Computed values

Formula & Space group & System & Functional & Remark & Result \\
\hline
zincospiroffite (O$_{8}$Te$_{3}$Zn$_{2}$) & - & small hole polaron & r²SCAN & - & polaron binding energy 0.67 eV; level energy relative to the VBM (E − E$_{VBM}$) 1.82 eV; lattice deformation energy 1.15 eV; barrier height for site-to-site hopping 0.67 eV \\
Al$_{2}$Ca$_{5}$P$_{6}$ & Pbam & small hole polaron & r²SCAN & no self-trapped carrier was found & polaron binding energy 0.00 eV \\
AgGaHg$_{2}$S$_{4}$ & I$\bar{4}$2m & small hole polaron & r²SCAN & no self-trapped carrier was found & polaron binding energy 0.00 eV \\
β-HfMo$_{2}$O$_{8}$ & - & small hole polaron & r²SCAN & - & polaron binding energy 0.54 eV; level energy relative to the VBM (E − E$_{VBM}$) 1.73 eV; lattice deformation energy 1.19 eV; barrier height for site-to-site hopping 0.22 eV \\
Mg$_{2}$Si & Fm$\bar{3}$m & small hole polaron & r²SCAN & no self-trapped carrier was found & polaron binding energy 0.00 eV \\
AuPS4 & P-1 & self-trapped electron & r2SCAN+rVV10 & - & polaron binding energy 0.03 eV; energy level below the conduction band minimum 0.37 eV; lattice deformation energy 0.34 eV \\
h-BN & - & self-trapped electron polaron & r2SCAN+rVV10 & The perfect crystal gains by a distortion that a defect or a carrier set off in another calculation, so it is probably unstable at 0 K, and these numbers are for the undistorted form; no self-trapped carrier was found & polaron binding energy 0.00 eV \\
Cu2Ga2TeS3 & C2 & self-trapped electron & r²SCAN & no self-trapped carrier was found & polaron binding energy 0.00 eV \\
Cl$_{2}$NbSe$_{2}$ & P$\bar{1}$ & self-trapped electron polaron & r2SCAN+rVV10 & - & polaron binding energy 0.27 eV; energy level below the conduction band minimum 0.83 eV; lattice deformation energy 0.56 eV; barrier height for site-to-site hopping 0.27 eV \\